DFT results

Q: What does DFT-r2SCAN give for Ca₂IrO₄ (calcium iridium oxide) (No. 189)?
A: The ⟨σ_abs⟩/V over the 400–700 nm band for a small sphere in H₂O is 3.3 μm² per μm³.

Q: What does r²SCAN+D4 give for Au1 Sb1 Te4 (No. 164) (wavelength: 633, thickness: 10)?
A: The ⟨σ_abs⟩/V over the 400–700 nm band for a small sphere in H₂O is 14.6 μm² per μm³, the ⟨σ_abs⟩/V over the 700–1350 nm band for a small sphere in H₂O is 2.1 μm² per μm³ and the avg. imaginary dielectric constant from band-to-band transitions (800–2500 nm) is 79.8.